First-principles data

Within PET-MAD-S 1.6+D3(BJ) (machine-learned potential), Au2CdSiSe2Te2 in Fmm2 is found to have a volume of the conventional unit cell (32 atoms) of 877.6 Å³. Within r2SCAN, Ca2AgZn2 intermetallic in No. 15 is found to have a unit cell volume (20 atoms) of 460.8 Å³. Hf4Zn2In5 in P2/m was studied in SevenNet-l3i5 (machine-learned potential), where its unit cell volume equals 230.4 Å³, its number of atoms in the cell equals 11 and its volume per atom equals 20.94 Å³. the calcium iridium vanadium oxide Ca12IrV7O32 in No. 1 was studied in r2SCAN, where its unit cell volume (Z = 1) equals 664.6 Å³. Within GFN1-xTB (tight binding), B5PAs3Sb in No. 160 is found to have a conventional cell volume (hexagonal axes) of 404.9 Å³ and a number of atoms in the cell of 30. Within MACE-MPA-0 (machine-learned potential), SrPtSeO6 in No. 149 is found to have a unit cell volume (9 atoms) of 125.2 Å³ and a volume per atom of 13.91 Å³. Within PBE0, corundum-type In2O3 in No. 167 is found to have a unit cell volume (hexagonal axes) of 380.1 Å³ and a number of atoms in the cell of 30. BaLa3Pd intermetallic in No. 221 was studied in mBEEF, where its unit cell volume (Z = 1) equals 204.4 Å³ and its volume per atom equals 40.88 Å³. Within r2SCAN, the magnesium beryllium telluride MgBe2Te3 in No. 9 is found to have a unit cell volume of 624.7 Å³ and a number of atoms in the cell of 24. ZrGe3O8 in P2/m was studied in PBE, where its cell volume (12 atoms) equals 126.9 Å³ and its volume per atom equals 10.58 Å³. Within PET-MAD-S 1.6 (machine-learned potential), Al2Ga2P3As in No. 6 is found to have a unit cell volume of 168.2 Å³ and a number of formula units Z of 1. Within r2SCAN, Zr2Sn3 intermetallic in No. 12 is found to have a conventional cell volume of 230.6 Å³ and a number of formula units Z of 2. Within r2SCAN, Ba3Sc2V2P2O5 in No. 139 is found to have a unit cell volume of 489.4 Å³ and a number of formula units Z of 2. Within r2SCAN, the strontium technetium oxide SrTcO3 in No. 62 is found to have a cell volume V of 247.4 Å³, a number of formula units Z of 4 and a volume per atom of 12.37 Å³. Within r²SCAN+rVV10, Sn4Ge4Se5Te3 in No. 6 is found to have a unit cell volume (16 atoms) of 439.7 Å³. Within vdW-DF-cx, the niobium molybdenum nitride Nb4MoN5 in No. 38 is found to have a volume of the conventional unit cell of 212.0 Å³, a number of formula units Z of 2 and a volume per atom of 10.60 Å³.